First-principles data

At the r2SCAN with spin–orbit coupling level, mobile electrons in monoclinic Sr2PtHfO6 (space group No. 12) shows a Seebeck coefficient at 600 K (doping 1e+18 per cm³) of -686 μV/K, a Seebeck coefficient at 600 K (doping 1e+19 per cm³) of -488 μV/K, a Seebeck coefficient at 600 K (doping 1e+20 per cm³) of -292 μV/K and a Seebeck coefficient at 600 K (doping 1e+21 per cm³) of -116 μV/K.
At the r²SCAN level, tetragonal GeMoO5 (space group No. 85) shows a volume of 12 Å³/atom.